Computed values

ZnCdHg2S4 in I-42m was studied in r2SCAN+rVV10, where its net moment equals 0.00 μB per formula unit.
Within optPBE-vdW, AlMnAg2S4 in C2 (remark: another spin order may be lower) is found to have a magnetic moment of 4.0 μB per formula unit.
Within r²SCAN, Li2Ti2VN5 in P-3m1 is found to have a total spin moment of 0.00 μB/formula unit.
GaCu2Pd5 in P4/mmm was studied in r²SCAN, where its total magnetic moment equals 0.00 μB/formula unit.
Within r2SCAN+rVV10, Cu3VP2 in R-3m is found to have a total magnetic moment of 0.00 μB per formula unit.
Within r2SCAN+U, WSrO4 in P21/c is found to have a net magnetic moment per formula unit of 0.00 μB.
Within r²SCAN, ReFeBa2O6 in Fm-3m is found to have a magnetic moment of 3.0 μB per formula unit.
Os4YLaP4 in Cmmm was studied in r²SCAN, where its magnetic moment equals 0.00 μB/formula unit.
MoTi3C4 in R-3m was studied in r²SCAN, where its total magnetic moment equals 0.00 μB per formula unit.
FeCo4 in R-3m was studied in r²SCAN, where its total magnetic moment equals 10.53 μB/formula unit.
Within r²SCAN, CaZr8Mo4Sn3B20 in P-31m is found to have a magnetic moment per formula unit of 0.00 μB.
Within MVS, CrSrF6 in R-3 is found to have a total magnetic moment of 2.00 μB/formula unit.
BiMo2WNb4 in Pmmm was studied in r²SCAN, where its total spin moment equals 0.00 μB/formula unit.
Within LDA, FeAlCa6O2 in Fm-3m (remark: doubtful; another spin order may be lower) is found to have a total spin moment of 1.94 μB/formula unit.
Within r²SCAN, Ti3SnC in Pm-3m is found to have a net magnetic moment of 0.00 μB per formula unit.
Within r²SCAN, Sn4Ga2Pd3 in P-3m1 is found to have a magnetic moment per formula unit of 0.00 μB.
Within r2SCAN+rVV10, CsAu5Ga8 in Cmmm is found to have a magnetic moment per formula unit of 0.00 μB.
InCu2Th2 in P4/mbm was studied in r²SCAN, where its net magnetic moment equals 0.00 μB/formula unit.
Within HSE06, TiRhCoSn in F-43m (remark: not the ground state) is found to have a total spin moment of 2.0 μB per formula unit.
Ir2VMg in P4/mmm was studied in r²SCAN, where its magnetic moment equals 0.6 μB per formula unit.
Na2CsF3 in Immm was studied in r²SCAN, where its magnetic moment per formula unit equals 0.00 μB.
Pd3Ni in I4/mmm was studied in r²SCAN, where its total magnetic moment equals 1.94 μB/formula unit.
Ti2Ag3NaSe6 in P1 was studied in r2SCAN+rVV10, where its total magnetic moment equals 0.00 μB/formula unit.
Fe2Mn in Fmmm was studied in PBE (remark: another spin order may be lower), where its magnetic moment per formula unit equals 5.15 μB.
Within r²SCAN, MgCaSi in P4/nmm is found to have a net magnetic moment of 0.00 μB per formula unit.
Within r2SCAN+rVV10, In2Se5 in C2/m is found to have a net moment of 0.00 μB per formula unit.
Within r2SCAN+D4, PtTe in R-3m is found to have a total spin moment of 0.00 μB per formula unit.
Within r²SCAN, Nb15TaBi16O64 in P1 is found to have a net moment per formula unit of 0.00 μB.
Within r2SCAN+D4, GeSb4S4 in P-3m1 is found to have a magnetic moment of 0.00 μB/formula unit.
Within r2SCAN+U, BaVSi2O7 in Cmcm is found to have a magnetic moment of 0.00 μB/formula unit.
SnV2ZrSe8 in C2 was studied in rVV10 (remark: another spin order may be lower), where its total spin moment equals 1.96 μB per formula unit.
Hg4Zr5C2N2 in R-3m was studied in r²SCAN, where its magnetic moment per formula unit equals 0.00 μB.